DFT results

Task: estimate the r2SCAN+D4 result for zinc-blende GaP (F-43m, No. 216).
Answer: volume of the conventional unit cell 160.2 Å³ and number of formula units Z 4

Q: What does r2SCAN give for monoclinic Ti2Nb (P2_1/m, No. 11)?
A: The cell volume is 420.7 Å³, the number of atoms in the cell is 24 and the volume per atom is 17.53 Å³.

Q: What does rVV10 give for cubic LaRuZn4 (F-43m, No. 216)?
A: The unit cell volume is 419.5 Å³ and the number of atoms in the cell is 24.

Q: What does PET-OMat-S (machine-learned potential) give for Zr2RhP (Amm2)?
A: The unit cell volume is 142.9 Å³, the number of atoms in the cell is 8 and the volume per atom is 17.87 Å³.

Q: What does PBEsol give for zinc-blende ZnS (F-43m)?
A: The volume of the conventional unit cell (8 atoms) is 153.8 Å³.

Q: What does r2SCAN give for zircon-type HfSiO4?
A: The unit cell volume (Z = 4) is 258.7 Å³ and the volume per atom is 10.78 Å³.

Task: estimate the HSE06 result for cubic Ru3Sn7 (Im-3m, No. 229).
Answer: unit cell volume 815.2 Å³ and number of atoms in the cell 40

Task: estimate the PBEsol result for YAlO3 (Pnma).
Answer: unit cell volume (Z = 4) 202.6 Å³

Q: What does r2SCAN give for monoclinic Ba2Ni5Ge4 (C2/m, No. 12)?
A: The cell volume (Z = 2) is 420.4 Å³.

Task: estimate the r2SCAN result for trigonal Tl2SrO2 (P-3m1, No. 164).
Answer: cell volume V 106.6 Å³, number of formula units Z 1 and volume per atom 21.33 Å³

Q: What does r2SCAN give for orthorhombic Na5Fe6Ge2As4 (Cmm2, No. 35)?
A: The cell volume V is 671.5 Å³ and the number of formula units Z is 2.

Q: What does MACE-MPA-0 (machine-learned potential) give for tetragonal NiTaF6 (I4/mmm, No. 139)?
A: The volume of the conventional unit cell (Z = 2) is 253.6 Å³.